First-principles data

With r²SCAN shifted to the HSE06 gap with spin–orbit coupling, we obtain for Tl2CdBr2Cl2 (space group Ama2) a refractive index in the long-wavelength limit of 2.06, an optical dielectric constant of 4.23, an optical constant n at 589 nm of 2.14, a zero-frequency electronic birefringence Δn(0) of 0.041, a refractive-index anisotropy at 589 nm of 0.047 and an Abbe number of 17.

With r²SCAN+U shifted to the HSE06 gap, we obtain for double perovskite barium manganese tungstate a refractive index in the long-wavelength limit of 2.13, an optical dielectric constant of 4.53, an optical constant n at 589 nm of 2.19, an Abbe number of 24, an absorption threshold for vertical transitions at α = 1 μm⁻¹ of 3.46 eV and a theoretical offset of the absorption onset above the band gap of 0.19 eV.